Computed values

Q: What does phonons alone in PBEsol, at 300 K give for CaPd2Zn3 in P6/mmm, No. 191?
A: The 300 K mean free path of conduction electrons is 12.0 nm.

Q: What does phonons alone in r²SCAN, at 300 K give for NaCl-type ThS?
A: The 300 K mean free path of conduction electrons is 9.8 nm.

Q: What does phonons alone in PBEsol, at 300 K give for CoSi in P-62m?
A: The 300 K mean free path of conduction electrons is 16.1 nm.

Task: estimate the phonons alone in PBEsol, at 300 K result for Os2Al2Si in I4/mmm, No. 139.
Answer: 300 K mean free path of conduction electrons 20.4 nm

Q: What does phonons alone in PBEsol, at 300 K give for KZn4SnAs2 in P-6m2?
A: The 300 K mean free path of conduction electrons is 8.8 nm.

Task: estimate the phonons alone in PBEsol, at 300 K result for MgHfH4 in R-3m, No. 166.
Answer: 300 K mean free path of conduction electrons 13.1 nm

Q: What does phonons alone in PBEsol, at 300 K give for Sc2PI2 in P-3m1, No. 164?
A: The 300 K mean free path of conduction electrons is 10.8 nm.

Task: estimate the phonons alone in PBEsol, at 300 K result for SrAg2 in Imma, No. 74.
Answer: 300 K mean free path of conduction electrons 20.4 nm

Task: estimate the phonons alone in PBEsol, at 300 K result for NiIrBe2 in Fm-3m.
Answer: 300 K mean free path of conduction electrons 27.9 nm

Q: What does phonons alone in PBEsol, at 300 K give for BaIn2Al2 in I4/mmm, No. 139?
A: The 300 K mean free path of conduction electrons is 17.0 nm.

Q: What does phonons alone in r²SCAN, at 300 K give for YPd2In in Fm-3m, No. 225?
A: The 300 K mean free path of conduction electrons is 5.3 nm.

Task: estimate the phonons alone in PBEsol, at 300 K result for KBa2Ge2Cl in Cmmm, No. 65.
Answer: 300 K mean free path of conduction electrons 11.8 nm

Q: What does phonons alone in PBEsol, at 300 K give for Ta2WOs in Fm-3m, No. 225?
A: The 300 K mean free path of conduction electrons is 30.2 nm.

Task: estimate the phonons alone in PBEsol, at 300 K result for BaCu in P6_3/mmc, No. 194.
Answer: 300 K mean free path of conduction electrons 12.4 nm

Q: What does phonons alone in PBEsol, at 300 K give for LaAu5 in F-43m, No. 216?
A: The 300 K mean free path of conduction electrons is 4.3 nm.

Task: estimate the phonons alone in r²SCAN, at 300 K result for tetragonal LaC2.
Answer: 300 K mean free path of conduction electrons 8.4 nm

Task: estimate the phonons alone in PBEsol, at 300 K result for PtAu in R-3m, No. 166.
Answer: 300 K mean free path of conduction electrons 12.9 nm